According to r²SCAN + spin-orbit coupling, Cl₇InMg₂Rb₂ (space group I4/mmm) has a spin splitting of the valence band of 0.00 meV, a coefficient α of the SOC-induced valence-band spin splitting of 0.00 eV Å, a conduction-band spin splitting of 0.00 meV and a linear spin-splitting coefficient of the conduction band of 0.00 eV Å.
According to r²SCAN + spin-orbit coupling, AuCl₃Tl (space group C2/m) has a spin splitting of the valence band of 0.00 meV, a coefficient α of the SOC-induced valence-band spin splitting of 0.00 eV Å, a conduction-band spin splitting of 0.00 meV and a linear spin-splitting coefficient of the conduction band of 0.00 eV Å.
According to r²SCAN + spin-orbit coupling, Na3Sc(BO3)2 (space group P21/c) has a spin splitting of the valence band of 0.00 meV, a coefficient α of the SOC-induced valence-band spin splitting of 0.00 eV Å, a conduction-band spin splitting of 0.00 meV and a linear spin-splitting coefficient of the conduction band of 0.00 eV Å.
At the r²SCAN + spin-orbit coupling level, Sr3ZrTi2O9 (space group C2/m) shows a spin splitting of the valence band of 0.00 meV, a coefficient α of the SOC-induced valence-band spin splitting of 0.00 eV Å, a conduction-band spin splitting of 0.00 meV and a linear spin-splitting coefficient of the conduction band of 0.00 eV Å.
At the r²SCAN + spin-orbit coupling level, C₁₂H₁₄Cl₂ (space group P2₁/c) shows a spin splitting of the valence band of 0.00 meV, a coefficient α of the SOC-induced valence-band spin splitting of 0.00 eV Å, a conduction-band spin splitting of 0.00 meV and a linear spin-splitting coefficient of the conduction band of 0.00 eV Å.
According to r²SCAN + spin-orbit coupling, hexagonal lanthanum oxide has a spin splitting of the valence band of 0.00 meV, a coefficient α of the SOC-induced valence-band spin splitting of 0.00 eV Å, a conduction-band spin splitting of 0.00 meV and a linear spin-splitting coefficient of the conduction band of 0.00 eV Å.
According to r²SCAN + spin-orbit coupling, metavariscite (AlPO₄·2H₂O) has a spin splitting of the valence band of 0.00 meV, a coefficient α of the SOC-induced valence-band spin splitting of 0.00 eV Å, a conduction-band spin splitting of 0.00 meV and a linear spin-splitting coefficient of the conduction band of 0.00 eV Å.
At the r²SCAN + spin-orbit coupling level, AgBi₃O₁₀P₂ (space group P1) shows a spin splitting of the valence band of 8 meV, a coefficient α of the SOC-induced valence-band spin splitting of 0.11 eV Å and a conduction-band spin splitting of 220 meV.
At the r²SCAN + spin-orbit coupling level, BiCoSe (space group P2₁3) shows a spin splitting of the valence band of 170 meV and a conduction-band spin splitting of 16 meV.
According to r²SCAN + spin-orbit coupling, BaLa₂O₈Te (space group P1̄) has a spin splitting of the valence band of 0.00 meV, a coefficient α of the SOC-induced valence-band spin splitting of 0.00 eV Å, a conduction-band spin splitting of 0.00 meV and a linear spin-splitting coefficient of the conduction band of 0.00 eV Å.
At the r²SCAN + spin-orbit coupling level, Rb2ZnSe2 (space group Ibam) shows a spin splitting of the valence band of 0.00 meV, a coefficient α of the SOC-induced valence-band spin splitting of 0.00 eV Å, a conduction-band spin splitting of 0.00 meV and a linear spin-splitting coefficient of the conduction band of 0.00 eV Å.
According to r²SCAN + spin-orbit coupling, GeI₈In₂ (space group C2/m) has a spin splitting of the valence band of 0.00 meV, a coefficient α of the SOC-induced valence-band spin splitting of 0.00 eV Å, a conduction-band spin splitting of 0.00 meV and a linear spin-splitting coefficient of the conduction band of 0.00 eV Å.
According to r²SCAN + spin-orbit coupling, C₁₁H₁₅ClN₂O₂ (space group P2₁/m) has a spin splitting of the valence band of 0.00 meV, a coefficient α of the SOC-induced valence-band spin splitting of 0.00 eV Å, a conduction-band spin splitting of 0.00 meV and a linear spin-splitting coefficient of the conduction band of 0.00 eV Å.
According to r²SCAN + spin-orbit coupling, BaGaSb (space group P3m1) has a spin splitting of the valence band of 180 meV, a conduction-band spin splitting of 10 meV and a linear spin-splitting coefficient of the conduction band of 0.46 eV Å.
At the r²SCAN + spin-orbit coupling level, LiNaSe₃Zr (space group P2₁/m) shows a spin splitting of the valence band of 0.00 meV, a coefficient α of the SOC-induced valence-band spin splitting of 0.00 eV Å, a conduction-band spin splitting of 0.00 meV and a linear spin-splitting coefficient of the conduction band of 0.00 eV Å.
At the r²SCAN + spin-orbit coupling level, BeCl₄In₂ (space group I4̄2m) shows a spin splitting of the valence band of 0.00 meV and a conduction-band spin splitting of 0.00 meV.
At the r²SCAN + spin-orbit coupling level, Lu2O2(O2) (space group C2/m) shows a spin splitting of the valence band of 0.00 meV, a coefficient α of the SOC-induced valence-band spin splitting of 0.00 eV Å, a conduction-band spin splitting of 0.00 meV and a linear spin-splitting coefficient of the conduction band of 0.00 eV Å.
According to r²SCAN + spin-orbit coupling, CaCl₆Rb₂Sr (space group P2₁/c) has a spin splitting of the valence band of 0.00 meV, a coefficient α of the SOC-induced valence-band spin splitting of 0.00 eV Å, a conduction-band spin splitting of 0.00 meV and a linear spin-splitting coefficient of the conduction band of 0.00 eV Å.
According to r²SCAN + spin-orbit coupling, Al₃AsTe₃ (space group Cm) has a spin splitting of the valence band of 0.00 meV, a coefficient α of the SOC-induced valence-band spin splitting of 0.08 eV Å, a conduction-band spin splitting of 8 meV and a linear spin-splitting coefficient of the conduction band of 0.29 eV Å.
According to r²SCAN + spin-orbit coupling, AgGaGeSe₄ (space group I4̄) has a spin splitting of the valence band of 0.00 meV and a conduction-band spin splitting of 0.00 meV.
At the r²SCAN + spin-orbit coupling level, Br₄InRbTl₂ (space group P2/m) shows a spin splitting of the valence band of 0.00 meV, a coefficient α of the SOC-induced valence-band spin splitting of 0.00 eV Å, a conduction-band spin splitting of 0.00 meV and a linear spin-splitting coefficient of the conduction band of 0.00 eV Å.
According to r²SCAN + spin-orbit coupling, BaN₃W (space group C2) has a spin splitting of the valence band of 0.00 meV, a coefficient α of the SOC-induced valence-band spin splitting of 0.11 eV Å, a conduction-band spin splitting of 40 meV and a linear spin-splitting coefficient of the conduction band of 0.36 eV Å.
At the r²SCAN + spin-orbit coupling level, Cl₂O₆Te₂Zn₃ (space group C2/m) shows a spin splitting of the valence band of 0.00 meV, a coefficient α of the SOC-induced valence-band spin splitting of 0.00 eV Å, a conduction-band spin splitting of 0.00 meV and a linear spin-splitting coefficient of the conduction band of 0.00 eV Å.
At the r²SCAN + spin-orbit coupling level, Au₂CsRbTe₄Zr (space group P2) shows a spin splitting of the valence band of 10 meV, a coefficient α of the SOC-induced valence-band spin splitting of 0.29 eV Å, a conduction-band spin splitting of 20 meV and a linear spin-splitting coefficient of the conduction band of 0.48 eV Å.